First-principles data

Ba2AgGe in P2_1/m, no. 11 was studied in DFT (r2SCAN), where its ħω_p (intraband, unscreened) equals 2.10 eV, its minimum principal-axis bare plasma energy ħω_p,min equals 1.56 eV, its lowest bulk plasmon energy equals 8.45 eV, its percentage of solar radiation absorbed by an opaque slab equals 56 %, its visible light transmittance of a 10 nm film equals 38 % and its width of the photon-energy range with hyperbolic dispersion equals 0.00 eV.
Ba2Pt3AgZn4 in P-4m2, no. 115 was studied in DFT (r2SCAN), where its ħω_p (intraband, unscreened) equals 3.88 eV, its minimum principal-axis bare plasma energy ħω_p,min equals 2.99 eV, its lowest bulk plasmon energy equals 19.89 eV, its plasmonic quality factor −ε1/ε2 at 633 nm equals 0.51, its percentage of solar radiation absorbed by an opaque slab equals 39 % and its visible light transmittance of a 10 nm film equals 32 %.
Within DFT (r2SCAN), Mg2Ag5Ga4 in Immm, no. 71 is found to have a ħω_p (intraband, unscreened) of 5.70 eV, a minimum principal-axis bare plasma energy ħω_p,min of 4.88 eV, a lowest bulk plasmon energy of 10.04 eV, a plasmonic quality factor −ε1/ε2 at 633 nm of 0.53, a percentage of solar radiation absorbed by an opaque slab of 28 % and a visible light transmittance of a 10 nm film of 19 %.
Within DFT (r2SCAN), Ni9InSb2 in P4/mmm, no. 123 is found to have a ħω_p (intraband, unscreened) of 2.45 eV, a minimum principal-axis bare plasma energy ħω_p,min of 2.09 eV, a lowest bulk plasmon energy of 16.43 eV, a plasmonic quality factor −ε1/ε2 at 633 nm of 0.63, a percentage of solar radiation absorbed by an opaque slab of 36 % and a visible light transmittance of a 10 nm film of 27 %.
YZr2Sn in Cmcm, no. 63 was studied in DFT (r2SCAN), where its ħω_p (intraband, unscreened) equals 1.90 eV, its minimum principal-axis bare plasma energy ħω_p,min equals 0.95 eV, its lowest bulk plasmon energy equals 14.60 eV, its percentage of solar radiation absorbed by an opaque slab equals 46 %, its visible light transmittance of a 10 nm film equals 23 % and its width of the photon-energy range with hyperbolic dispersion equals 0.00 eV.
Within DFT (r2SCAN), Ba2PdPtGa6 in R-3m, no. 166 is found to have a ħω_p (intraband, unscreened) of 2.42 eV, a lowest bulk plasmon energy of 11.93 eV, a plasmonic quality factor −ε1/ε2 at 633 nm of 0.06, a percentage of solar radiation absorbed by an opaque slab of 40 %, a visible light transmittance of a 10 nm film of 19 % and a width of the photon-energy range with hyperbolic dispersion of 0.00 eV.
Mn2CuGa4 in I4/mmm, no. 139 was studied in DFT (r2SCAN), where its ħω_p (intraband, unscreened) equals 5.65 eV, its minimum principal-axis bare plasma energy ħω_p,min equals 5.58 eV, its lowest bulk plasmon energy equals 14.93 eV, its plasmonic quality factor −ε1/ε2 at 633 nm equals 0.07, its percentage of solar radiation absorbed by an opaque slab equals 38 % and its visible light transmittance of a 10 nm film equals 28 %.
Within DFT (r2SCAN), TiMnIrZn in F-43m, no. 216 is found to have a ħω_p (intraband, unscreened) of 3.84 eV, a lowest bulk plasmon energy of 15.05 eV, a percentage of solar radiation absorbed by an opaque slab of 48 %, a visible light transmittance of a 10 nm film of 27 % and a ⟨ε2^inter⟩ (800–2500 nm) of 25.
Within DFT (r2SCAN), YSc3As4 in Cmmm, no. 65 is found to have a ħω_p (intraband, unscreened) of 2.33 eV, a lowest bulk plasmon energy of 0.60 eV, a photon-energy span of the clear window above the plasmon of 0.00 eV, a percentage of solar radiation absorbed by an opaque slab of 59 %, a visible light transmittance of a 10 nm film of 33 % and a width of the photon-energy range with hyperbolic dispersion of 0.00 eV.
Within DFT (r2SCAN), RbOsIrP2 in I-4m2, no. 119 is found to have a ħω_p (intraband, unscreened) of 2.91 eV, a minimum principal-axis bare plasma energy ħω_p,min of 0.78 eV, a lowest bulk plasmon energy of 0.89 eV, a photon-energy span of the clear window above the plasmon of 0.00 eV, a percentage of solar radiation absorbed by an opaque slab of 63 % and a visible light transmittance of a 10 nm film of 35 %.
Within DFT (r2SCAN), MoFe2 Laves phase is found to have a ħω_p (intraband, unscreened) of 3.07 eV, a lowest bulk plasmon energy of 9.67 eV, a percentage of solar radiation absorbed by an opaque slab of 38 %, a visible light transmittance of a 10 nm film of 12 %, a width of the photon-energy range with hyperbolic dispersion of 0.00 eV and a ⟨ε2^inter⟩ (800–2500 nm) of 48.
Within r2SCAN+rVV10, La6Ge2SbSe3 in C2/m, no. 12 is found to have a ħω_p (intraband, unscreened) of 2.70 eV, a minimum principal-axis bare plasma energy ħω_p,min of 2.59 eV, a lowest bulk plasmon energy of 11.73 eV, a percentage of solar radiation absorbed by an opaque slab of 66 %, a visible light transmittance of a 10 nm film of 48 % and a width of the photon-energy range with hyperbolic dispersion of 0.00 eV.
Within DFT (r2SCAN), Sc6Rh5Ag in Immm is found to have a ħω_p (intraband, unscreened) of 4.25 eV, a minimum principal-axis bare plasma energy ħω_p,min of 3.50 eV, a lowest bulk plasmon energy of 11.07 eV, a plasmonic quality factor −ε1/ε2 at 633 nm of 0.51, a percentage of solar radiation absorbed by an opaque slab of 40 % and a visible light transmittance of a 10 nm film of 48 %.
Ni2Te3 in R-3c was studied in DFT (r2SCAN), where its ħω_p (intraband, unscreened) equals 4.10 eV, its minimum principal-axis bare plasma energy ħω_p,min equals 3.91 eV, its lowest bulk plasmon energy equals 18.25 eV, its plasmonic quality factor −ε1/ε2 at 633 nm equals 0.57, its percentage of solar radiation absorbed by an opaque slab equals 35 % and its visible light transmittance of a 10 nm film equals 26 %.
Within DFT (r2SCAN), Li2MgIn in Fm-3m, no. 225 is found to have a ħω_p (intraband, unscreened) of 6.72 eV, a lowest bulk plasmon energy of 11.19 eV, a percentage of solar radiation absorbed by an opaque slab of 30 %, a visible light transmittance of a 10 nm film of 12 % and a ⟨ε2^inter⟩ (800–2500 nm) of 14.
Within DFT (r2SCAN), Pd4Pt3Ga in C2/m, no. 12 is found to have a ħω_p (intraband, unscreened) of 3.97 eV, a minimum principal-axis bare plasma energy ħω_p,min of 3.50 eV, a plasmonic quality factor −ε1/ε2 at 633 nm of 0.64, a percentage of solar radiation absorbed by an opaque slab of 29 %, a visible light transmittance of a 10 nm film of 21 % and a width of the photon-energy range with hyperbolic dispersion of 0.00 eV.
Hf6NiSb2 in P-62m, no. 189 was studied in DFT (r2SCAN), where its ħω_p (intraband, unscreened) equals 3.34 eV, its minimum principal-axis bare plasma energy ħω_p,min equals 1.39 eV, its lowest bulk plasmon energy equals 18.23 eV, its plasmonic quality factor −ε1/ε2 at 633 nm equals 0.01, its percentage of solar radiation absorbed by an opaque slab equals 46 % and its visible light transmittance of a 10 nm film equals 26 %.
Zr2WMn3 in R-3m, no. 166 was studied in DFT (r2SCAN), where its ħω_p (intraband, unscreened) equals 3.55 eV, its minimum principal-axis bare plasma energy ħω_p,min equals 3.19 eV, its lowest bulk plasmon energy equals 9.99 eV, its percentage of solar radiation absorbed by an opaque slab equals 42 %, its visible light transmittance of a 10 nm film equals 16 % and its width of the photon-energy range with hyperbolic dispersion equals 0.00 eV.
Hf4ZnGa11 in P4mm, no. 99 was studied in DFT (r2SCAN), where its ħω_p (intraband, unscreened) equals 4.63 eV, its minimum principal-axis bare plasma energy ħω_p,min equals 3.21 eV, its lowest bulk plasmon energy equals 15.14 eV, its percentage of solar radiation absorbed by an opaque slab equals 40 %, its visible light transmittance of a 10 nm film equals 11 % and its width of the photon-energy range with hyperbolic dispersion equals 0.00 eV.
TaPd5Ag2 in I4/mmm, no. 139 was studied in DFT (r2SCAN), where its ħω_p (intraband, unscreened) equals 3.70 eV, its minimum principal-axis bare plasma energy ħω_p,min equals 3.51 eV, its lowest bulk plasmon energy equals 8.94 eV, its percentage of solar radiation absorbed by an opaque slab equals 40 %, its visible light transmittance of a 10 nm film equals 12 % and its width of the photon-energy range with hyperbolic dispersion equals 0.00 eV.
Within DFT (r2SCAN), LaMg9Ag2 in I41/amd is found to have a ħω_p (intraband, unscreened) of 3.27 eV, a minimum principal-axis bare plasma energy ħω_p,min of 2.79 eV, a lowest bulk plasmon energy of 10.12 eV, a plasmonic quality factor −ε1/ε2 at 633 nm of 1.0, a percentage of solar radiation absorbed by an opaque slab of 28 % and a visible light transmittance of a 10 nm film of 26 %.
Within DFT (r2SCAN), RuPtGa2 in P4/mmm is found to have a ħω_p (intraband, unscreened) of 5.58 eV, a minimum principal-axis bare plasma energy ħω_p,min of 4.89 eV, a lowest bulk plasmon energy of 19.95 eV, a plasmonic quality factor −ε1/ε2 at 633 nm of 0.01, a percentage of solar radiation absorbed by an opaque slab of 45 % and a visible light transmittance of a 10 nm film of 31 %.
Sc2MoAl3 in R-3m, no. 166 was studied in DFT (r2SCAN), where its ħω_p (intraband, unscreened) equals 3.65 eV, its minimum principal-axis bare plasma energy ħω_p,min equals 3.04 eV, its lowest bulk plasmon energy equals 16.09 eV, its percentage of solar radiation absorbed by an opaque slab equals 45 %, its visible light transmittance of a 10 nm film equals 25 % and its width of the photon-energy range with hyperbolic dispersion equals 0.00 eV.
Within DFT (r2SCAN), Sc2MoGa5 in I4mm, no. 107 is found to have a ħω_p (intraband, unscreened) of 3.07 eV, a minimum principal-axis bare plasma energy ħω_p,min of 2.88 eV, a lowest bulk plasmon energy of 15.25 eV, a percentage of solar radiation absorbed by an opaque slab of 44 %, a visible light transmittance of a 10 nm film of 18 % and a width of the photon-energy range with hyperbolic dispersion of 0.00 eV.
Within DFT (r2SCAN), YbPtIn4 in Cmcm is found to have a ħω_p (intraband, unscreened) of 4.41 eV, a minimum principal-axis bare plasma energy ħω_p,min of 3.55 eV, a lowest bulk plasmon energy of 12.12 eV, a plasmonic quality factor −ε1/ε2 at 633 nm of 0.22, a percentage of solar radiation absorbed by an opaque slab of 33 % and a visible light transmittance of a 10 nm film of 17 %.
Y2Pd3GaSi4 in P-4m2, no. 115 was studied in DFT (r2SCAN), where its ħω_p (intraband, unscreened) equals 4.57 eV, its minimum principal-axis bare plasma energy ħω_p,min equals 3.39 eV, its lowest bulk plasmon energy equals 16.50 eV, its percentage of solar radiation absorbed by an opaque slab equals 46 %, its visible light transmittance of a 10 nm film equals 26 % and its width of the photon-energy range with hyperbolic dispersion equals 0.00 eV.
Within DFT (r2SCAN), YPdAu in I4mm, no. 107 is found to have a ħω_p (intraband, unscreened) of 4.21 eV, a minimum principal-axis bare plasma energy ħω_p,min of 4.01 eV, a lowest bulk plasmon energy of 11.48 eV, a plasmonic quality factor −ε1/ε2 at 633 nm of 0.07, a percentage of solar radiation absorbed by an opaque slab of 49 % and a visible light transmittance of a 10 nm film of 44 %.
Within DFT (r2SCAN), Y4AsS3 in Pm-3m, no. 221 is found to have a ħω_p (intraband, unscreened) of 5.58 eV, a lowest bulk plasmon energy of 2.29 eV, a photon-energy span of the clear window above the plasmon of 0.00 eV, a plasmonic quality factor −ε1/ε2 at 633 nm of 2.2, a percentage of solar radiation absorbed by an opaque slab of 35 % and a visible light transmittance of a 10 nm film of 84 %.
TiPd4Al3 in R-3m, no. 166 was studied in DFT (r2SCAN), where its ħω_p (intraband, unscreened) equals 3.54 eV, its minimum principal-axis bare plasma energy ħω_p,min equals 3.48 eV, its lowest bulk plasmon energy equals 16.18 eV, its plasmonic quality factor −ε1/ε2 at 633 nm equals 0.38, its percentage of solar radiation absorbed by an opaque slab equals 41 % and its visible light transmittance of a 10 nm film equals 31 %.
Within DFT (r2SCAN), Ag5Au in P-62m, no. 189 is found to have a ħω_p (intraband, unscreened) of 8.22 eV, a minimum principal-axis bare plasma energy ħω_p,min of 8.16 eV, a plasmonic quality factor −ε1/ε2 at 633 nm of 5.0, a percentage of solar radiation absorbed by an opaque slab of 12 %, a visible light transmittance of a 10 nm film of 54 % and a width of the photon-energy range with hyperbolic dispersion of 0.00 eV.
LaPd2Al9 in I4_1/amd, no. 141 was studied in DFT (r2SCAN), where its ħω_p (intraband, unscreened) equals 3.73 eV, its minimum principal-axis bare plasma energy ħω_p,min equals 3.09 eV, its lowest bulk plasmon energy equals 15.27 eV, its plasmonic quality factor −ε1/ε2 at 633 nm equals 0.44, its percentage of solar radiation absorbed by an opaque slab equals 30 % and its visible light transmittance of a 10 nm film equals 17 %.
CaMg2Sn3 in Cmmm, no. 65 was studied in DFT (r2SCAN), where its ħω_p (intraband, unscreened) equals 7.24 eV, its minimum principal-axis bare plasma energy ħω_p,min equals 5.36 eV, its lowest bulk plasmon energy equals 12.74 eV, its plasmonic quality factor −ε1/ε2 at 633 nm equals 0.57, its percentage of solar radiation absorbed by an opaque slab equals 25 % and its visible light transmittance of a 10 nm film equals 24 %.